First-principles data

Within r2SCAN, Ca interstitial migration in stannic oxide (SnO2) (rutile, 2+ charge state) (remark: this method missed its lab check) is found to have a migration barrier along [0 0 1] of 0.21 eV.
Within HSE06, the In–vacancy pair moving on the Zn sublattice in zinc sulphide (ZnS) (F-43m) (zinc-blende, 1- charge state) is found to have a 3D migration energy barrier Em of 1.42 eV and an energy of the highest-lying transition state in which the impurity atom moves of 0.97 eV.
Ar interstitial migration in ordered Hf0.5Zr0.5O2 (ordered ferroelectric, neutral charge state) was studied in RPA+ on HSE06's orbitals (remark: r2SCAN's barrier changed by -0.35 eV from the smaller supercell to the larger, so it may not be converged in the cell's size; r2SCAN's value in the smaller cell, where this and the later corrections are taken, differs from the larger cell's by 0.34 eV; this method missed its lab check), where its migration barrier along [0 0 1] equals 1.54 eV.
As interstitial migration in gallium(III) nitride (GaN) (wurtzite, 1- charge state) was studied in RPA+ on r2SCAN's orbitals (remark: In r2SCAN a form with the displaced host atom further from the guest, or the host further rearranged, lies up to 0.3 eV below the lowest compact form; this method missed its lab check), where its migration barrier in the (0 0 1) plane equals 1.58 eV.
Within HSE06, the Sc–vacancy pair moving on the Al sublattice in aluminum oxide (Al2O3) (θ-phase, 3- charge state) (remark: this method missed its lab check) is found to have a migration barrier along [0 1 0] of 2.53 eV.
Ni interstitial migration in ilmenite-type nickel(II) titanate (ion charge: 2, path: the easiest) was studied in r2SCAN+U on a learned potential's paths, where its migration barrier equals 2.89 eV.
F interstitial migration in boron nitride (BN) (hexagonal, 1- charge state) was studied in RPA+ on r2SCAN's orbitals (remark: this method missed its lab check), where its migration barrier in the (0 0 1) plane equals 0.49 eV.
As migration by the interstitial mechanism in ZnTe (F-43m) (zinc-blende, charge +1) was studied in HSE06, where its 3D migration energy barrier Em equals 0.77 eV.